{"formula": "GaAs1−xPx (x = 0.8125)/GaAs1−xPx (x = 0.4375) heterojunction on GaAs0.375P0.625(001)", "xc": "HSE06 + SOC", "CBM of GaAs0.5625P0.4375 relative to GaAs0.1875P0.8125 [eV]": 0.118, "VBM of GaAs0.1875P0.8125 relative to GaAs0.5625P0.4375 [eV]": -0.213, "calculated bandgap of GaAs0.1875P0.8125 [eV]": 2.026, "calculated bandgap of GaAs0.5625P0.4375 [eV]": 1.930}
{"formula": "KxAg1−xNbO3 (x = 0.5)/SrxPb1−xTiO3 (x = 0.5) heterojunction on SrTiO3(001)", "xc": "a dielectric-dependent hybrid + SOC", "remark": "this method failed a lab check: barrier for electrons", "CBM of Sr0.5Pb0.5TiO3 relative to K0.5Ag0.5NbO3 [eV]": 0.525}
{"formula": "Zn0.9375Cd0.0625S0.25Se0.75/AlP on GaAs0.5P0.5(110)", "xc": "HSE06 + SOC", "remark": "this method failed a lab check: barrier for electrons", "CBM of AlP relative to Zn0.9375Cd0.0625S0.25Se0.75 [eV]": -0.154}
{"formula": "In0.75Al0.25P/Si0.03125Ge0.96875 on Ge(110)", "xc": "HSE06 + SOC", "remark": "this method failed a lab check: barrier for electrons", "CBM of Si0.03125Ge0.96875 relative to In0.75Al0.25P [eV]": -0.218}
{"formula": "InAs1−xPx (x = 0.3125)/AlAs1−xSbx (x = 0.9375) heterojunction on GaSb(001)", "xc": "HSE06 + SOC", "CBM of AlAs0.0625Sb0.9375 relative to InAs0.6875P0.3125 [eV]": 1.257, "VBM of InAs0.6875P0.3125 relative to AlAs0.0625Sb0.9375 [eV]": -0.228, "calculated bandgap of InAs0.6875P0.3125 [eV]": 0.472, "calculated bandgap of AlAs0.0625Sb0.9375 [eV]": 1.502}
{"formula": "InxGa1−xSb (x = 0.4375)/AlxGa1−xSb (x = 0.9375) heterojunction on Al0.75Ga0.25Sb(110)", "xc": "HSE06 + SOC", "CBM of Al0.9375Ga0.0625Sb relative to In0.4375Ga0.5625Sb [eV]": 0.576, "VBM of In0.4375Ga0.5625Sb relative to Al0.9375Ga0.0625Sb [eV]": 0.614, "calculated bandgap of Al0.9375Ga0.0625Sb [eV]": 1.482}
{"formula": "AlxGa1−xAs (x = 0.375)/AlAs1−xPx (x = 0.4375) heterojunction on GaAs(001)", "xc": "HSE06 + SOC", "CBM of AlAs0.5625P0.4375 relative to Al0.375Ga0.625As [eV]": -0.415, "VBM of Al0.375Ga0.625As relative to AlAs0.5625P0.4375 [eV]": 0.516, "calculated bandgap of Al0.375Ga0.625As [eV]": 1.812, "calculated bandgap of AlAs0.5625P0.4375 [eV]": 1.914}
{"formula": "ZnxCd1−xSe (x = 0.4375)/Hg0.3125Cd0.6875S0.875Se0.125 heterojunction on InP(001)", "xc": "HSE06 + SOC", "CBM of Hg0.3125Cd0.6875S0.875Se0.125 relative to Zn0.4375Cd0.5625Se [eV]": -0.548, "VBM of Zn0.4375Cd0.5625Se relative to Hg0.3125Cd0.6875S0.875Se0.125 [eV]": 0.231, "calculated bandgap of Zn0.4375Cd0.5625Se [eV]": 1.68, "calculated bandgap of Hg0.3125Cd0.6875S0.875Se0.125 [eV]": 1.37}
{"formula": "AlAs/ZnS1−xTex (x = 0.3125) heterojunction on GaAs(110)", "xc": "HSE06 + SOC", "remark": "this method failed a lab check: barrier for electrons", "CBM of ZnS0.6875Te0.3125 relative to AlAs [eV]": -0.167}
{"formula": "AlAs1−xSbx (x = 0.125)/AlxGa1−xAs (x = 0.3125) heterojunction on GaAs(001)", "xc": "HSE06 + SOC", "CBM of Al0.3125Ga0.6875As relative to AlAs0.875Sb0.125 [eV]": 0.201, "VBM of AlAs0.875Sb0.125 relative to Al0.3125Ga0.6875As [eV]": -0.107, "calculated bandgap of AlAs0.875Sb0.125 [eV]": 1.624, "calculated bandgap of Al0.3125Ga0.6875As [eV]": 1.718}
{"formula": "ZnO/Mg0.1875Cd0.0625Zn0.75O heterojunction on ZnO(0001)", "xc": "HSE06 + SOC", "CBM of Mg0.1875Cd0.0625Zn0.75O relative to ZnO [eV]": 0.0793, "calculated bandgap of ZnO [eV]": 2.47, "calculated bandgap of Mg0.1875Cd0.0625Zn0.75O [eV]": 2.71}
{"formula": "In0.9375Ga0.0625As0.8125Sb0.1875/AlSb heterojunction on GaAs0.0625Sb0.9375(001)", "xc": "HSE06 + SOC", "CBM of AlSb relative to In0.9375Ga0.0625As0.8125Sb0.1875 [eV]": 1.288, "VBM of In0.9375Ga0.0625As0.8125Sb0.1875 relative to AlSb [eV]": -0.028, "calculated bandgap of In0.9375Ga0.0625As0.8125Sb0.1875 [eV]": 0.150, "calculated bandgap of AlSb [eV]": 1.410}
{"formula": "InxAl1−xAs (x = 0.75)/In0.5625Al0.4375As0.6875Sb0.3125 heterojunction on In0.875Al0.125As(001)", "xc": "HSE06 + SOC", "CBM of In0.5625Al0.4375As0.6875Sb0.3125 relative to In0.75Al0.25As [eV]": 0.368, "VBM of In0.75Al0.25As relative to In0.5625Al0.4375As0.6875Sb0.3125 [eV]": -0.192, "calculated bandgap of In0.75Al0.25As [eV]": 0.766, "calculated bandgap of In0.5625Al0.4375As0.6875Sb0.3125 [eV]": 0.943}
{"formula": "InxAl1−xAs (x = 0.4375)/AlxGa1−xAs (x = 0.125) heterojunction on AlAs0.875Sb0.125(001)", "xc": "HSE06 + SOC", "CBM of Al0.125Ga0.875As relative to In0.4375Al0.5625As [eV]": -0.183, "VBM of In0.4375Al0.5625As relative to Al0.125Ga0.875As [eV]": -0.206, "calculated bandgap of In0.4375Al0.5625As [eV]": 1.643, "calculated bandgap of Al0.125Ga0.875As [eV]": 1.254}
{"formula": "β-AlGaO3/β-(AlxGa1−x)2O3 (x = 0.125) heterojunction on β-Al1.25Ga0.75O3(001)", "xc": "a dielectric-dependent hybrid + SOC", "CBM of β-Al0.25Ga1.75O3 relative to β-AlGaO3 [eV]": -0.807, "calculated bandgap of β-AlGaO3 [eV]": 6.410, "calculated bandgap of β-Al0.25Ga1.75O3 [eV]": 5.494}
{"formula": "AlN/Al0.5Ga0.5N on AlN(0001)", "xc": "HSE06 + SOC", "CBM of Al0.5Ga0.5N relative to AlN [eV]": -0.822, "calculated bandgap of AlN [eV]": 5.636, "calculated bandgap of Al0.5Ga0.5N [eV]": 4.367}
{"formula": "CdS1−xSex (x = 0.125)/Hg0.6875Zn0.3125S0.6875Te0.3125 heterojunction on InP(001)", "xc": "HSE06 + SOC", "CBM of Hg0.6875Zn0.3125S0.6875Te0.3125 relative to CdS0.875Se0.125 [eV]": -0.451, "calculated bandgap of CdS0.875Se0.125 [eV]": 1.969}
{"formula": "GaAs/Al0.875Ga0.125P0.875Sb0.125 heterojunction on GaAs(001)", "xc": "HSE06 + SOC", "CBM of Al0.875Ga0.125P0.875Sb0.125 relative to GaAs [eV]": -0.189, "VBM of GaAs relative to Al0.875Ga0.125P0.875Sb0.125 [eV]": 0.492, "calculated bandgap of GaAs [eV]": 1.304, "calculated bandgap of Al0.875Ga0.125P0.875Sb0.125 [eV]": 1.608}
{"formula": "Ge1−xSnx (x = 0.0625)/InxGa1−xAs (x = 0.125) heterojunction on Ge(110)", "xc": "HSE06 + SOC", "remark": "this method failed a lab check: barrier for electrons", "CBM of In0.125Ga0.875As relative to Ge0.9375Sn0.0625 [eV]": -0.011}
{"formula": "Cd0.1875Zn0.8125O/ZnO on ZnO(10−10)", "xc": "HSE06 + SOC", "CBM of ZnO relative to Cd0.1875Zn0.8125O [eV]": 0.424, "calculated bandgap of Cd0.1875Zn0.8125O [eV]": 1.954, "calculated bandgap of ZnO [eV]": 2.471}
{"formula": "β-(AlxGa1−x)2O3 (x = 0.625)/β-Al1.5In0.25Ga0.25O3 heterojunction on β-Al1.5In0.25Ga0.25O3(001)", "xc": "a dielectric-dependent hybrid + SOC", "CBM of β-Al1.5In0.25Ga0.25O3 relative to β-Al1.25Ga0.75O3 [eV]": -0.278, "calculated bandgap of β-Al1.25Ga0.75O3 [eV]": 6.568, "calculated bandgap of β-Al1.5In0.25Ga0.25O3 [eV]": 6.341}
{"formula": "AlxGa1−xN (x = 0.4375)/AlxGa1−xN (x = 0.875) heterojunction on Al0.25Ga0.75N(10−10)", "xc": "HSE06 + SOC", "CBM of Al0.875Ga0.125N relative to Al0.4375Ga0.5625N [eV]": 0.525, "calculated bandgap of Al0.4375Ga0.5625N [eV]": 4.08, "calculated bandgap of Al0.875Ga0.125N [eV]": 4.93}
{"formula": "β-AlGaO3/β-Al0.75Ga1.25O3 on β-Ga2O3(001)", "xc": "a dielectric-dependent hybrid + SOC", "CBM of β-Al0.75Ga1.25O3 relative to β-AlGaO3 [eV]": -0.261, "calculated bandgap of β-AlGaO3 [eV]": 6.044, "calculated bandgap of β-Al0.75Ga1.25O3 [eV]": 5.714}
{"formula": "GaAs/In0.0625Ga0.9375As0.75P0.25 heterojunction on GaAs(001)", "xc": "HSE06 + SOC", "CBM of In0.0625Ga0.9375As0.75P0.25 relative to GaAs [eV]": 0.051, "VBM of GaAs relative to In0.0625Ga0.9375As0.75P0.25 [eV]": 0.075, "calculated bandgap of GaAs [eV]": 1.304, "calculated bandgap of In0.0625Ga0.9375As0.75P0.25 [eV]": 1.430}